Calculated properties

Pr2Co3CuB4 [C222] was studied in PBEsol, where its cell volume V equals 242.8 Å³ and its number of atoms in the cell equals 20.
Within PET-OMAD-S (machine-learned potential), IrGeSe [P2₁] is found to have a volume of the unit cell (12 atoms) of 212.5 Å³.
Pb4PtS4Se [R-3m] was studied in r²SCAN, where its cell volume (hexagonal axes) equals 733.3 Å³ and its number of atoms in the cell equals 30.
Within PBE, Cd₅MgSSe₂Te₃ [Cm] is found to have a cell volume V of 765.0 Å³ and a number of formula units Z of 2.
Cs₂KCoC₆N₆ [P2₁/c] was studied in r²SCAN, where its volume of the conventional unit cell (Z = 2) equals 685.8 Å³.
Within PBE, L12-ordered Au₃Cu is found to have a volume of the conventional unit cell of 66.28 Å³, a number of atoms in the cell of 4 and a volume per atom of 16.57 Å³.
Within r2SCAN+U, MnCa₄O₅ [C2/m] is found to have a unit-cell volume (Z = 2) of 263.8 Å³.
K2Pb2O3 [I213] was studied in r2SCAN+rVV10, where its volume of the conventional unit cell equals 581.8 Å³ and its number of atoms in the cell equals 28.